Simulation summary

r2SCAN+rVV10 gives amorphous Si78B22 oxynitride with 21% N (remark: a learned potential made the glass; the cells have voids) a harmonic specific heat at 500 K of 1.01 J/(g K) and a harmonic specific heat at 600 K of 1.08 J/(g K).
r2SCAN+U shifted to the HSE06 gap predicts that CrPaTaO₆ in C2/c has an energy at which direct absorption first reaches 1 per micrometre of 3.40 eV, a theoretical offset of the absorption onset above the band gap of 0.19 eV, an energy at which direct absorption first reaches 10 per micrometre of 3.93 eV, an absorption coefficient at 589 nm from direct transitions of 0.00 per μm and a theoretical maximum power conversion efficiency of a 0.5 μm thick solar cell from direct absorption of 1.7 %.
r2SCAN+U gives Bi2MnF12 in P1 a maximum phonon frequency of 724 cm⁻¹, a highest zone-centre LO frequency of 724 cm⁻¹, an average phonon wavenumber of 281 cm⁻¹, a Debye characteristic temperature from the first moment of the phonon spectrum of 539 K, a largest phonon band gap of 27 cm⁻¹ and a ZPVE of 52.2 meV/atom.
r2SCAN predicts that MnCoGa in I4mm has a site magnetic moment (max.) of 3.55 Bohr magnetons, a magnetisation μ0M of 1.52 T, an absolute spin polarisation at the Fermi level of 100 % and an energy by which FM order is favored over the best competing order of 51 meV per magnetic atom.
r2SCAN predicts that Zr₃C₂Cl₂ in P6₃/mmc has a magnetic moment of 0.00 μB/atom.
r2SCAN gives MgPd₈In₂ in C2/m a Fermi-level DOS projected onto Pd 4d orbitals (per eV per Pd atom) of 0.29, a Fermi-level DOS projected onto In 5s orbitals (per eV per In atom) of 0.063 and a Fermi-level DOS projected onto In 5p orbitals (per eV per In atom) of 0.30.
HSE06 predicts that Li₃BiMnO₆ in C2 has a theoretical minimum vertical gap between the valence and conduction bands of 3.64 eV and a theoretical energy gap including spin-orbit interaction of 3.60 eV.
r2SCAN+rVV10 gives RbLiNbBr₆ in P3̄1c a hole effective density of states (Nv) at 300 K of 8e+20 cm⁻³, a spacing between the uppermost valence band and the next one of like spin of 0.00 eV and a separation of the valence-band edges of the two spin channels of 1.85 eV.
r2SCAN+D3(BJ)-ATM predicts that RbAgBr₂ in P4/nmm (lattice parameters set to CsAgBr₂ values) has a wavenumber of the lowest-lying optical phonon at the Brillouin zone centre (negative if imaginary) of 23.94 cm⁻¹, a one-third of the trace of the high-frequency dielectric tensor of 3.138, an orientationally averaged refractive index in the long-wavelength limit of 1.771 and a ne − no of -0.060.
r2SCAN gives the (101) Sc₂TiIr₅B₂ surface in P4/mbm an electron work function of 3.63 eV.
r2SCAN predicts that Fe2Ga9 in P21/c has an elastic tensor component C46 of 2.9 GPa.
PBEsol gives MgLaNi₂Zn₂ in P3̄m1 a B0 of 87 GPa.
PET-MAD-S 1.6 (machine-learned potential) predicts that YRh₄P₃ in P4/mmm has an elastic stiffness c44 of 72.18 GPa, an isotropic Poisson ratio (VRH) of 0.281, a polycrystalline longitudinal sound velocity of 5.891 km/s, a polycrystalline shear wave velocity of 3.250 km/s and a Debye temperature ΘD from the average sound velocity of 437.6 K.
LDA predicts that TaW₅Mo₄ in P4/mmm (biaxially strained by +1.5% in the (001) plane) (remark: doubtful) has an electronic DOS in a window of about ±0.2 eV centered on the Fermi energy of 0.571 states/eV per atom.
r2SCAN gives the Pt 4f XPS peak of Co₄Pt in I4/m (reference: platinum, in space group 225) a BE relative to EF of 71.89 eV, a core-level ΔEb of 0.82 eV, a core-level binding energy shift due to initial-state effects of 0.40 eV and a final-state relaxation component of ΔBE of 0.42 eV.
r2SCAN with spin–orbit coupling predicts that AuSbO₃ in C2/m (remark: The undoped crystal's own electrons and holes change the coefficient by 10 μV/K or more up to 10²⁰ per cm³ at 300 K, up to 10²⁰ at 600 K and up to 10²¹ at 900 K, and the second set's often at heavier doping and lower temperature too. Those values, of which some even have their sign reversed, hang on the overlap, and on giving electrons and holes the same relaxation time. r2SCAN can close a real gap. HSE06 gives these bands a gap of 0.44 eV) has a Seebeck coefficient S of the undoped material at 300 K along the principal axis of lowest conductivity of -36 μV/K, a Seebeck coefficient S of the undoped material at 600 K along the principal axis of lowest conductivity of -33 μV/K and a Seebeck coefficient S of the undoped material at 900 K along the principal axis of lowest conductivity of -35 μV/K.
HSE06 with spin–orbit coupling gives Ag₂CdSiO₄ in I4̄ a Seebeck coefficient Sa of the undoped material at 600 K of -514 μV/K, a Seebeck coefficient Sa of the undoped material at 900 K of -391 μV/K, an intrinsic c-axis thermopower at 600 K of -850 μV/K and an intrinsic c-axis thermopower at 900 K of -607 μV/K.
HSE06 predicts that Sb2N2S3F12 in C2 has a theoretical minimum vertical gap between the valence and conduction bands of 3.88 eV.
r2SCAN gives Ti₅BSb₃ in P6₃/mcm a DOS at the Fermi level of 0.37 per eV per atom.
HSE06 predicts that LiNb₃Rh₄Bi₄ in I4̄2m has a theoretical minimum vertical gap between the valence and conduction bands of 1.48 eV, a theoretical energy gap including spin-orbit interaction of 0.90 eV and a theoretical direct gap Eg,dir with spin-orbit coupling included of 1.40 eV.
HSE06 predicts that Pb₃Sn₂SeTe₄ in I4mm (+2.4% [100] uniaxial strain) has an atomic volume of 33.2 Å³ per atom.
r2SCAN gives HfInGa2 in P4/mmm a volumetric mass density of 8.82 g/cm3, a formation energy ΔEcp relative to the most competing phases of 306 meV/atom, a crystal binding energy relative to isolated atoms of 3.68 eV/atom and a DOS at EF of 0.50 per eV per atom.
r2SCAN predicts that NbNi₄Al₅ in P4/mmm has a Fermi-level DOS projected onto Nb 4d orbitals (per eV per Nb atom) of 0.66, a Fermi-level DOS projected onto Ni 3d orbitals (per eV per Ni atom) of 0.41 and a Fermi-level DOS projected onto Al 3p orbitals (per eV per Al atom) of 0.19.
HSE06 predicts that an Y–Ca defect pair (Y_Zr–Ca_Zr) in m-ZrO₂ has a metastable transition level ε(-2/-3) measured from the VBM of 1.12 eV and a metastable transition level ε(-2/-3) measured down from the CBM of 4.09 eV.